Computed values

r2SCAN+rVV10 with HSE06 band edges predicts that a Mo0.75W0.25Te2/hafnium disulfide van der Waals heterostructure (remark: unreliable, as it has next to no gap) has a CBO (Mo0.75W0.25Te2 relative to HfS2) of 1.08 eV.

r2SCAN+rVV10 with HSE06 band edges gives a Mo0.5W0.5Te2/WSTe van der Waals heterostructure a CBO (Mo0.5W0.5Te2 relative to WSTe) of -0.626 eV.

r2SCAN+rVV10 with HSE06 band edges gives a calcium iodide/tin diselenide van der Waals heterostructure a CBO (CaI2 relative to SnSe2) of 2.61 eV.

r2SCAN+rVV10 with HSE06 band edges predicts that a gallium(II) sulfide/hafnium triselenide van der Waals heterostructure has a CBO (GaS relative to HfSe3) of 1.11 eV.

r2SCAN+rVV10 with HSE06 band edges predicts that an antimony triiodide/phosphorene van der Waals heterostructure has a CBO (SbI3 relative to phosphorene) of -0.188 eV.

r2SCAN+rVV10 with HSE06 band edges predicts that a hafnium nitride chloride/platinum diselenide van der Waals heterostructure has a CBO (HfNCl relative to PtSe2) of 0.002 eV.

r2SCAN+rVV10 with HSE06 band edges predicts that a zirconium trisulfide/tungsten diselenide van der Waals heterostructure has a CBO (ZrS3 relative to WSe2) of -1.06 eV.

r2SCAN+rVV10 with HSE06 band edges gives a MgAl2Se4/tungsten disulfide van der Waals heterostructure a CBO (MgAl2Se4 relative to WS2) of 0.533 eV.